At the r2SCAN level, V$_5$IrGa$_2$ (I4/mmm) shows a cell volume V (Z = 2) of 217.2 Å³.